compound & symmetry & functional & remark & result \\
\hline
TaNiCu₂ & #123 & PBEsol & - & cell volume 50.52 Å³; number of formula units Z 1; volume per atom 12.63 Å³ \\
Ni₂Pd₃ & #129 & PBEsol & - & cell volume (Z = 2) 130.0 Å³; volume per atom 13.00 Å³ \\
CuGaSn & #129 & LDA & - & cell volume 109.7 Å³; number of formula units Z 2; volume per atom 18.29 Å³ \\
γ′-Ni₃Al & #221 & PET-OMat-S (machine-learned potential) & - & cell volume (Z = 1) 44.92 Å³ \\
VNi₄S₄ & #121 & HSE06 & - & cell volume (18 atoms) 270.6 Å³ \\
ZrTiSi₄ & #22 & PET-MAD-S 1.6 (machine-learned potential) & - & cell volume 368.0 Å³; number of atoms in the cell 24 \\
K₃Co(OH)₆ & #167 & r²SCAN+rVV10 & - & cell volume (hexagonal axes, 96 atoms) 1020 Å³; volume per atom 10.62 Å³ \\
Ti₂P & #62 & PET-OMat-S (machine-learned potential) & - & cell volume 177.2 Å³; number of atoms in the cell 12; volume per atom 14.77 Å³ \\
Zr8Ga2BC & P422 & MACE-MPA-0 (machine-learned potential) & - & cell volume 218.7 Å³; number of atoms in the cell 12; volume per atom 18.22 Å³ \\
ZB GaAs & - & PET-OMat-S+D3(BJ) (machine-learned potential) & - & cell volume 183.7 Å³; number of atoms in the cell 8; volume per atom 22.97 Å³ \\
TeCl₃ & #8 & optB88-vdW & - & cell volume 474.1 Å³; number of formula units Z 4 \\
Ca₇BeZr₁₂O₃₂ & #8 & r2SCAN & - & cell volume 1486 Å³; number of formula units Z 2 \\
Fe & Fm-3m & r2SCAN & doubtful & cell volume (4 atoms) 40.26 Å³ \\
Ni₃S₂ & #155 & PBE0 & - & cell volume (hexagonal axes, 15 atoms) 196.1 Å³; volume per atom 13.07 Å³ \\
In₂BAs₃ & #156 & PBE & - & cell volume (Z = 1) 145.8 Å³ \\
CaV4O5 & I4/m & r2SCAN & - & cell volume 210.4 Å³; number of formula units Z 2; volume per atom 10.52 Å³ \\
TiSiO₄ & #187 & r2SCAN & - & cell volume (Z = 2) 245.9 Å³ \\
SiSe & #166 & r²SCAN+rVV10 & - & cell volume (hexagonal axes, Z = 6) 252.1 Å³ \\
Tl₃Al₃Se₄Te₂ & #8 & PET-OMAD-S+D3(BJ) (machine-learned potential) & - & cell volume 665.4 Å³; number of atoms in the cell 24 \\
TiRhAl2 & I4/mmm & PBE & - & cell volume 118.7 Å³; number of atoms in the cell 8 \\
AlGaS₂ & #8 & LDA & - & cell volume 502.5 Å³; number of formula units Z 6 \\
NiPdPt₂O₆ & #55 & r²SCAN+U & - & cell volume 221.4 Å³; number of atoms in the cell 20 \\
ζ-Cu₁₀Sn₃ & #176 & r2SCAN & - & cell volume 360.1 Å³; number of atoms in the cell 26 \\
Cs₃Fe₂Cl₉ & #164 & r²SCAN+U & - & cell volume (14 atoms) 401.9 Å³ \\
Nb3Ru & Immm & HSE06 & - & cell volume 132.5 Å³; number of atoms in the cell 8 \\
TaNb₅ & #65 & PET-OMat-S (machine-learned potential) & - & cell volume (12 atoms) 219.6 Å³ \\
Ge-III & - & PET-OMat-S (machine-learned potential) & - & cell volume (12 atoms) 260.0 Å³; volume per atom 21.67 Å³ \\
Sn2Si3Ge5 & R3m & GFN1-xTB (tight binding) & - & cell volume (hexagonal axes, 30 atoms) 750.5 Å³; volume per atom 25.02 Å³ \\
SnGe2S3 & I4/mmm & PBE & - & cell volume 263.1 Å³; number of formula units Z 2 \\
Li₃Rh₂ & #62 & r²SCAN+rVV10 & - & cell volume (20 atoms) 330.0 Å³; volume per atom 16.50 Å³ \\
LiIn₂ & #71 & r2SCAN & - & cell volume (Z = 2) 134.0 Å³ \\
Ga3PAs2 & P3m1 & PBE & - & cell volume (6 atoms) 138.3 Å³ \\